* Cu$_{4}$Ni$_{3}$Sc$_{2}$ in Fmmm, No. 69: DFT-r2SCAN (remark: elastically unstable) mass per unit volume 7.33 g/cm³
* Bi$_{3}$S$_{6}$Sb in P2$_{1}$/m, No. 11: r2SCAN+rVV10 mass per unit volume 6.02 g/cm³, formation energy with respect to competing phases 32 meV/atom, atomisation energy per atom 3.28 eV/atom
* InNZr in P3m1, No. 156, spin-unpolarized: DFT-r2SCAN mass per unit volume 7.27 g/cm³, atomisation energy per atom 5.56 eV/atom, total density of states (TDOS) at E$_{F}$ 0.353 per eV per atom
* Bi$_{8}$Pd$_{3}$Rh in P2/m, No. 10: r2SCAN+rVV10 mass per unit volume 11.20 g/cm³, formation energy with respect to competing phases 18 meV/atom, atomisation energy per atom 3.50 eV/atom, total density of states (TDOS) at E$_{F}$ 0.42 per eV per atom
* Hf$_{4}$SeTe$_{3}$ in C2, No. 5: DFT-r2SCAN mass per unit volume 10.84 g/cm³, mean NN distance 2.815 Å, lattice parameter a 5.283 Å, b-axis lattice constant 12.92 Å, unit-cell parameter c 5.279 Å, cell angle beta (conventional cell) 90.03 °
* Ge$_{3}$In$_{3}$Li$_{2}$ in P3m1, No. 156: DFT-r2SCAN mass per unit volume 5.20 g/cm³, atomisation energy per atom 2.96 eV/atom, total density of states (TDOS) at E$_{F}$ 0.253 per eV per atom
* CaWO4 in P2/c: r2SCAN+U mass per unit volume 6.24 g/cm³, formation energy with respect to competing phases 26 meV/atom; vs experimental value: CaWO4 (scheelite, I41/a): density = 6.062 g/cm³
* Ag$_{3}$Ga$_{4}$Mg$_{2}$ in C2/m, No. 12: DFT-r2SCAN (remark: elastically unstable) mass per unit volume 6.89 g/cm³
* CdGe$_{2}$O$_{6}$V in R3, No. 146: r2SCAN+U mass per unit volume 6.26 g/cm³, formation energy with respect to competing phases 71 meV/atom
* CdY$_{2}$Zn$_{3}$Zr$_{2}$ in I4mm, No. 107: DFT-r2SCAN mass per unit volume 6.555 g/cm³, mean NN distance 2.957 Å, lattice parameter a 4.910 Å, unit-cell parameter c 14.05 Å, avg. distance from Zn to its 9 NNs 3.030 Å, avg. distance from Cd to its 9 NNs 3.075 Å
* NbVS3 in P-1: r2SCAN+rVV10 mass per unit volume 4.51 g/cm³, formation energy with respect to competing phases 104 meV/atom, atomisation energy per atom 5.46 eV/atom, total density of states (TDOS) at E$_{F}$ 0.37 per eV per atom
* HfN$_{3}$Sc$_{2}$ in P-3m1, No. 164: r2SCAN+rVV10 mass per unit volume 7.56 g/cm³, formation energy with respect to competing phases 13 meV/atom, atomisation energy per atom 7.15 eV/atom, total density of states (TDOS) at E$_{F}$ 0.17 per eV per atom
* Ir$_{9}$O in C2/m, No. 12: DFT-r2SCAN mass per unit volume 21.02 g/cm³, formation energy with respect to competing phases 236 meV/atom, atomisation energy per atom 6.60 eV/atom, total density of states (TDOS) at E$_{F}$ 0.86 per eV per atom
* amorphous B64Al22Si14 oxide: r2SCAN+rVV10 (remark: a learned potential made the glass) mass density ρ$_{m}$ 2.096 g/cm³, tensile modulus 45.917 GPa, mean cation coordination number 3.451, mean bond distance 1.521 Å, ΔE$_{f}$ -2.716 eV/atom
* a-W$_{51}$Y$_{20}$Al$_{17}$Ta$_{12}$ (at.%): DFT-r2SCAN (remark: a learned potential made the glass; some cells are partly ordered) dens. 11.8 g/cm³
* KS$_{3}$W in P-1, No. 2, spin-unpolarized: r2SCAN+rVV10 mass per unit volume 4.21 g/cm³, atomisation energy per atom 4.68 eV/atom
* non-crystalline ZrO$_{2}$-doped HfO$_{2}$ (5 mol% ZrO$_{2}$): r2SCAN+rVV10 (remark: a learned potential made the glass) dens. 9.33 g/cm³
* InNi$_{2}$ in Fd-3m, No. 227: DFT-r2SCAN mass per unit volume 9.454 g/cm³, mean NN distance 2.574 Å, lattice parameter a 6.885 Å, d$_{min}$(Ni–any atom) 2.434 Å
* SSeZn$_{2}$ in P3m1, No. 156, 4:4 superlattice: DFT-r2SCAN mass per unit volume 4.754 g/cm³, mean NN distance 2.375 Å, lattice parameter a 3.903 Å, unit-cell parameter c 25.60 Å, avg. distance from S to its 4 NNs 2.361 Å, avg. distance from Se to its 4 NNs 2.428 Å
* amorphous Ge30Sb10Se60: r2SCAN+rVV10 (remark: a learned potential made the glass) mass density ρ$_{m}$ 4.650 g/cm³, tensile modulus 20.182 GPa, ⟨CN⟩ 2.703, mean bond distance 2.461 Å, ΔE$_{f}$ -0.181 eV/atom
* amorphous Si73Ba21Y6 oxynitride with 60% N: r2SCAN+rVV10 (remark: a learned potential made the glass) mass density ρ$_{m}$ 3.760 g/cm³, tensile modulus 110.520 GPa, mean cation coordination number 4.843, mean bond distance 2.138 Å, ΔE$_{f}$ -1.946 eV/atom
* AsSb$_{2}$Se$_{2}$ in C2/m, No. 12: r2SCAN+rVV10 mass per unit volume 5.95 g/cm³, formation energy with respect to competing phases -4 meV/atom, atomisation energy per atom 3.01 eV/atom
* non-crystalline Ga$_{22}$Te$_{21}$Se$_{27}$S$_{30}$ (at.%): r2SCAN+rVV10 (remark: a learned potential made the glass) dens. 4.32 g/cm³
* CaMnS$_{4}$Si in C2/c, No. 15: DFT-r2SCAN mass per unit volume 2.65 g/cm³, atomisation energy per atom 4.41 eV/atom